Calculated properties

GW (G₀W₀@HSE06) gives MoSbF6 in R-3 a theoretical E_g of 5.07 eV.